First-principles data

We ran r2SCAN with HSE06 band edges on Hf on Y's site in Y2Hf2O5Se2 [I4/mmm] (in the growth that favours it most) (remark: further charges may be stable) and found that its formation energy for E_F in the middle of the band gap is 0.99 eV.
When Hf6N5 [C2/m, No. 12] is calculated with r2SCAN, the hyperbolic spectral bandwidth Δ(ħω) is 0.00 eV and the ⟨ε_2^inter⟩ (800–2500 nm) is 41.
When Zr2O2SeS [P21] is calculated with r2SCAN+rVV10, the heat of formation is -2.75 eV atom⁻¹.
When Al8N4AsP3 [Cm] (+0.75% uniaxial strain along [010]) is calculated with HSE06, the theoretical band gap E_g is 0.78 eV.